[DFT-r2SCAN] YFe4P12 (Im-3), neutral Fe vacancy, Fe-rich: unrelaxed formation energy = 3.58 eV, change of net moment = 0.0 μB
[DFT-r2SCAN] CaLaPtGe2 (C2/m, no. 12), V_Ca^0 defect, Ca-rich: unrelaxed formation energy = 3.37 eV, change of net moment = 0.0 μB
[DFT-r2SCAN] NaGeTaO5 (C2/c, no. 15), V_Ta^0 defect, Ta-rich: unrelaxed formation energy = 20.67 eV, change of net moment = 1 μB
[DFT-r2SCAN] SrCo2As2 (I4/mmm), neutral Co vacancy, Co-rich: unrelaxed formation energy = 0.60 eV, change of net moment = 1.5 μB
[DFT-r2SCAN] Li5Tl2 (R-3m, no. 166), V_Li^0 defect, site 3a at 0 0 0, Li-rich: unrelaxed formation energy = 0.96 eV
[DFT-r2SCAN] Gd3BiO7 (P-1, no. 2), V_Gd^0 defect, site 2i at 0.26 0.48 0.39, Gd-rich: unrelaxed formation energy = 15.15 eV, change of net moment = 6 μB
[DFT-r2SCAN] PdIrTeO6 (P-31c), neutral Ir vacancy, Ir-rich: unrelaxed formation energy = 6.30 eV
[DFT-r2SCAN] Mg2Ir5GeB2 (P4/mbm), neutral Ge vacancy, Ge-rich: unrelaxed formation energy = 1.91 eV, change of net moment = 0.0 μB
[DFT-r2SCAN] NiRh2S4 (Fd-3m), neutral Ni vacancy, Ni-rich: unrelaxed formation energy = 1.76 eV, change of net moment = 0.5 μB
[DFT-r2SCAN] Heusler Rh2MnGe, V_Ge^0 defect, Ge-rich: unrelaxed formation energy = 2.06 eV
[DFT-r2SCAN] La2Cu2Al (C2/c), neutral La vacancy, La-rich: unrelaxed formation energy = 2.47 eV, change of net moment = 0.0 μB
[DFT-r2SCAN] chalcopyrite CuAlSe2, V_Al^0 defect, Al-rich: unrelaxed formation energy = 3.95 eV
[DFT-r2SCAN] Y3Ni7B2 (P6_3/mmc, no. 194), V_Ni^0 defect, site 2a at 0 0 0, Ni-rich: unrelaxed formation energy = 2.09 eV, change of net moment = 0.0 μB
[DFT-r2SCAN] HfTi5N5 (C2/m, no. 12), V_Hf^0 defect, Hf-rich: unrelaxed formation energy = 4.76 eV
[DFT-r2SCAN] Ca4Ru6O19 (I23, no. 197), V_Ru^0 defect, Ru-rich: unrelaxed formation energy = 9.98 eV, change of net moment = 2 μB
[DFT-r2SCAN] ZrCuSn (Pnma, no. 62), V_Sn^0 defect, Sn-rich (remark: ends as Cu on Sn's site beside a vacancy of Cu): unrelaxed formation energy = 3.62 eV, change of net moment = 0.0 μB
[DFT-r2SCAN] SrMg2N2 (P-3m1, no. 164), V_Sr^0 defect, Sr-rich: unrelaxed formation energy = 6.34 eV, change of net moment = 0.0 μB
[DFT-r2SCAN] monoclinic ZnAs2, V_Zn^0 defect, site 4e at 0.08 0.25 0.39, Zn-rich: unrelaxed formation energy = 2.45 eV, change of net moment = 0.0 μB
[DFT-r2SCAN] A15 Mo3Ge, V_Ge^0 defect, Ge-rich: unrelaxed formation energy = 3.16 eV, change of net moment = 0.0 μB
[DFT-r2SCAN] La3Ir3O11 (Pn-3, no. 201), V_O^0 defect, site 8e at 0.14 0.14 0.14, O-rich: unrelaxed formation energy = 4.53 eV
[DFT-r2SCAN] wurtzite-stannite Cu2HgGeS4, V_Hg^0 defect, Hg-rich: unrelaxed formation energy = 1.11 eV, change of net moment = 0.0 μB
[DFT-r2SCAN] SrPtIn2 (Cmcm), neutral In vacancy, In-rich: unrelaxed formation energy = 1.83 eV, change of net moment = 0.0 μB
[DFT-r2SCAN] Cu17In2 (R-3m, no. 166), V_In^0 defect, In-rich: unrelaxed formation energy = 1.91 eV
[DFT-r2SCAN] Ni3B (Pnma, no. 62), V_B^0 defect, B-rich: unrelaxed formation energy = 2.07 eV, change of net moment = 0.0 μB
[DFT-r2SCAN] spinel ZnAl2S4, V_Al^0 defect, Al-rich: unrelaxed formation energy = 7.31 eV, change of net moment = 1 μB
[DFT-r2SCAN] SrPd2Si2 (I4/mmm, no. 139), V_Sr^0 defect, Sr-rich: unrelaxed formation energy = 3.65 eV, change of net moment = 0.0 μB
[DFT-r2SCAN] β-Y5Mg24, V_Mg^0 defect, site 24g at 0.14 0.14 0.47, Mg-rich: unrelaxed formation energy = 1.28 eV
[DFT-r2SCAN] La4O4Se2S (Amm2, no. 38), V_O^0 defect, site 4c at 0.24 0 0.09, O-rich: unrelaxed formation energy = 6.99 eV, change of net moment = 0.0 μB
[DFT-r2SCAN] La2Ag2O5 (C2/m), neutral La vacancy, La-rich: unrelaxed formation energy = 12.90 eV, change of net moment = 0.0 μB
[r2SCAN+rVV10] BaPTe3 (P2_1/c, no. 14), V_Ba^0 defect, Ba-rich: unrelaxed formation energy = 6.74 eV
[r2SCAN+rVV10] C3H5NO2SZn (P2_12_12_1, no. 19), V_N^0 defect, N-rich: unrelaxed formation energy = 7.54 eV, change of net moment = 1 μB
[DFT-r2SCAN] CaAl9ZrO15(BO3) (P6_3/m, no. 176), V_Ca^0 defect, Ca-rich: unrelaxed formation energy = 10.68 eV, change of net moment = 2 μB